According to r2SCAN, Hf2GaAl (P2_1/m, monoclinic) has a states at the Fermi level of 0.52 per eV per atom.
At the r2SCAN level, Ba3In8Sn3 (Immm) shows a states at the Fermi level of 0.36 per eV per atom.
At the r2SCAN level, Mg2NiIn3 (Cmcm, orthorhombic) shows a states at the Fermi level of 0.23 per eV per atom.
According to r2SCAN, BaSr2Al6 (P6/mmm, hexagonal) has a states at the Fermi level of 0.48 per eV per atom.
At the r2SCAN level, Hf2TiNi4As4 (Pm, monoclinic) shows a states at the Fermi level of 0.21 per eV per atom.
According to r2SCAN, CaSc2Ga4 (Immm) has a states at the Fermi level of 0.60 per eV per atom.
According to r2SCAN, La3Pd2Zn2Ge4 (Immm) has a states at the Fermi level of 0.43 per eV per atom.
At the r2SCAN+U+rVV10 level, K2LiMnCl6 (P-3m1, trigonal) shows a states at the Fermi level of 0.24 per eV per atom.
At the r2SCAN level, LaPdAg4 (F-43m, cubic) shows a states at the Fermi level of 0.68 per eV per atom.
At the r2SCAN level, PtAuSb (C2/m, monoclinic) shows a states at the Fermi level of 0.38 per eV per atom.
At the r2SCAN level, La2ScSi2 (Immm) shows a states at the Fermi level of 0.51 per eV per atom.
At the r2SCAN level, Nb2Fe3Cu (P63/mmc) shows a states at the Fermi level of 0.83 per eV per atom.
At the r2SCAN+rVV10 level, La3CuGaSe7 (P63) shows a states at the Fermi level of 0.47 per eV per atom.
According to r2SCAN, Ta3Nb4Ru (P4/mmm, tetragonal) has a states at the Fermi level of 0.92 per eV per atom.
According to r2SCAN, Sc5NCl8 (C2/m) has a states at the Fermi level of 0.28 per eV per atom.
According to r2SCAN, NiMnVS4 (Imma) has a states at the Fermi level of 0.27 per eV per atom.
According to r2SCAN, TiRhPtIn (I-4m2, tetragonal) has a states at the Fermi level of 0.23 per eV per atom.
At the r2SCAN level, TaNbRu (P3m1) shows a states at the Fermi level of 0.36 per eV per atom.
According to r2SCAN, eta-Ti3Zn3O has a states at the Fermi level of 0.63 per eV per atom.
At the r2SCAN level, C14 Laves phase Li2Ca shows a states at the Fermi level of 0.65 per eV per atom.
At the r2SCAN level, La3CoCu (P-1) shows a states at the Fermi level of 0.89 per eV per atom.
At the r2SCAN level, Ca4Al3Ge (Pmm2, orthorhombic) shows a states at the Fermi level of 0.57 per eV per atom.
According to r2SCAN, MnCoB (Fmmm, orthorhombic) has a states at the Fermi level of 0.35 per eV per atom.
At the r2SCAN level, SrMg2Al (Cmcm, orthorhombic) shows a states at the Fermi level of 0.47 per eV per atom.